Calculations on ordered Hf0.5Ti0.5GeO4 (Cmm2, #35) with DFT (LDA) yield a cell volume (24 atoms) of 244.8 Å³.